{"compound": "Nb5B6(010) grown on Au(110), coincidence cell 2", "method": "r2SCAN+rVV10", "work of separation [J/m²]": 3.77, "shortest distance across [Å]": 2.48, "contact potential [eV]": -0.750}
{"compound": "YSnTe", "space_group": "P4/nmm", "system": "Mössbauer signal from 119Sn nuclei", "method": "r2SCAN+rVV10", "isomer shift against CaSnO3 or SnO2 (Sn) [mm/s]": 2.11, "quadrupole splitting (Sn) [mm/s]": 1.68, "field gradient Vzz (Sn) [×10²¹ V/m²]": -20.3, "field gradient's asymmetry (Sn)": 0.00}